Q: What does r2SCAN give for the calcium phosphide Ca₃P₂ (space group No. 122) (no spin)?
A: The formation energy per atom is -0.99 eV atom⁻¹.
As measured, Ca3P2 (phase not stated) has a formation enthalpy of -120.5 kcal/mol, or -1.045 eV/atom.

Q: What does LDA give for ordered InP₀.₂As₀.₈ (space group No. 119) (remark: doubtful: it includes the strain energy of another functional's geometry)?
A: The formation energy per atom is -0.20 eV atom⁻¹.

Task: estimate the PET-MAD-S 1.6 (machine-learned potential) result for the tantalum zirconium carbide TaZrC₂ (space group No. 123).
Answer: formation energy per atom -0.88 eV atom⁻¹

Task: estimate the r2SCAN result for La3Ni4 (space group Immm).
Answer: formation energy per atom -0.26 eV atom⁻¹

Q: What does r2SCAN give for Ni3CdH (space group Pm-3m)?
A: The formation energy per atom is 0.04 eV atom⁻¹.

Q: What does r2SCAN give for Ca2IrAl (space group R3m)?
A: The formation energy per atom is -0.53 eV atom⁻¹.

Task: estimate the r²SCAN+rVV10 result for the lithium gallium aluminum oxide Li₂GaAlO₄ (space group No. 7).
Answer: formation energy per atom -2.62 eV atom⁻¹

Q: What does optB88-vdW give for GePtSiZr (space group No. 31) (remark: doubtful: it includes the strain energy of another functional's geometry)?
A: The formation energy per atom is -0.59 eV atom⁻¹.

Task: estimate the r²SCANh result for the lanthanum magnesium beryllium hydride LaMgBeH₇ (space group No. 8).
Answer: formation energy per atom -0.36 eV atom⁻¹

Task: estimate the r²SCAN+rVV10 result for RbFeZnAs2 (space group P42/mmc).
Answer: formation energy per atom -0.43 eV atom⁻¹

Task: estimate the PBEsol result for Mg3ZnTe4 (space group P-43m).
Answer: formation energy per atom -0.70 eV atom⁻¹

Q: What does r²SCAN+U give for CsCrF6 (space group R3m)?
A: The formation energy per atom is -2.60 eV atom⁻¹.